Task: estimate the r²SCAN result for tetragonal Y2RhCu3Ge4 (space group P-4m2, #115).
Answer: E_form -0.6 eV atom⁻¹

Task: estimate the r²SCAN result for cubic Li2PtAl (space group F-43m, #216).
Answer: E_form -0.7 eV atom⁻¹

Task: estimate the r²SCAN result for tetragonal Ba2Ga3Ge5 (space group P-4m2, #115).
Answer: E_form -0.3 eV atom⁻¹

Task: estimate the r2SCAN+rVV10 result for monoclinic Cs2BaCeSe4 (space group P2/m, #10).
Answer: E_form -1.9 eV atom⁻¹

Task: estimate the HSE result for trigonal ordered CuGa0.75Al0.25O2 (space group P-3m1, #164).
Answer: E_form -1.6 eV atom⁻¹

Task: estimate the r2SCAN+rVV10 result for rhombohedral Cs3Bi3NpSe8 (space group R-3m, #166).
Answer: E_form -1.1 eV atom⁻¹

Task: estimate the r2SCAN+U result for Li8Pb2Mn2O11 (space group P1).
Answer: E_form -1.9 eV atom⁻¹

Task: estimate the HSE result for trigonal Ti9Cd3CN2 (space group P-3m1, #164).
Answer: E_form -0.7 eV atom⁻¹

Task: estimate the r²SCAN result for tetragonal Sc2N (space group I41/amd, #141).
Answer: E_form -1.4 eV atom⁻¹

Task: estimate the r²SCAN result for tetragonal Sr2ZrPd3Sb4 (space group P-4m2, #115).
Answer: E_form -0.9 eV atom⁻¹

Task: estimate the r²SCAN result for rhombohedral Rh8Zn3Si5 (space group R3, #146).
Answer: E_form -0.7 eV atom⁻¹

Task: estimate the r2SCAN+rVV10 result for cubic NaAt (space group Fm-3m, #225).
Answer: E_form -1.3 eV atom⁻¹

Task: estimate the GGA-PBEsol result for hexagonal YZnSn (space group P63/mmc, #194).
Answer: E_form -0.7 eV atom⁻¹

Task: estimate the r2SCAN+rVV10 result for orthorhombic C2H2BrN3 (space group Pbca, #61).
Answer: E_form 0.1 eV atom⁻¹

Q: What does r²SCAN give for Hf27N26 (space group Fm-3m)?
A: The E_form is -1.9 eV atom⁻¹.

Q: What does GGA-PBEsol give for hexagonal CsAgSe (space group P63/mmc, #194)?
A: The E_form is -0.7 eV atom⁻¹.

Task: estimate the HSE result for tetragonal NbAg5Zn4 (space group P4/mmm, #123).
Answer: E_form 0.0 eV atom⁻¹

Task: estimate the r2SCAN+U+rVV10 result for tetragonal (NH4)3KCu2Cl8·4H2O (space group P-4, #81).
Answer: E_form -0.9 eV atom⁻¹

Q: What does r²SCAN give for orthorhombic EuPtSn (space group Pnma, #62)?
A: The E_form is -1.0 eV atom⁻¹.

Q: What does WC give for monoclinic MgCd5Se3Te3 (space group Pm, #6)?
A: The E_form is -0.5 eV atom⁻¹.

Q: What does r²SCAN give for tetragonal Sc5GaGe2 (space group I4/mcm, #140)?
A: The E_form is -0.8 eV atom⁻¹.

Q: What does r²SCAN give for Y5Rh3 (space group P4/ncc)?
A: The E_form is -0.7 eV atom⁻¹.

Task: estimate the r2SCAN+rVV10 result for triclinic C27H28AsI2PPd (space group P1, #1).
Answer: E_form 0.0 eV atom⁻¹

Task: estimate the vdW-DF-cx result for Nb3Br8 (space group R-3m).
Answer: E_form -1.0 eV atom⁻¹

Q: What does MS2 give for monoclinic CuF2 (space group P21/c)?
A: The E_form is -1.6 eV atom⁻¹.
As measured, it has a formation enthalpy of -128 kcal/mol (298 K).

Q: What does r²SCAN give for tetragonal TbZnPO (space group P4/nmm, #129)?
A: The E_form is -2.1 eV atom⁻¹.

Task: estimate the GGA-PBEsol result for monoclinic Zr2Fe7 (space group C2/m, #12).
Answer: E_form -0.2 eV atom⁻¹

Q: What does GGA-PBEsol give for cubic Tl2O3 (space group Ia-3, #206)?
A: The E_form is -0.7 eV atom⁻¹.
In the lab, Tl2O3 (Ia-3) shows a formation enthalpy of -394.6 kJ/mol (298.15 K).

Task: estimate the r²SCAN result for tetragonal Hf5TaRh4 (space group P4/mmm, #123).
Answer: E_form -0.7 eV atom⁻¹

Task: estimate the r²SCAN result for tetragonal CsFe2As2 (space group I4/mmm, #139).
Answer: E_form -0.4 eV atom⁻¹

Q: What does r2SCAN+rVV10 give for rhombohedral HgSnBi2 (space group R-3m, #166)?
A: The E_form is 0.1 eV atom⁻¹.

Q: What does SevenNet-l3i5 (machine-learned potential) give for hexagonal NbNi6Ga (space group P-6m2, #187)?
A: The E_form is -0.3 eV atom⁻¹.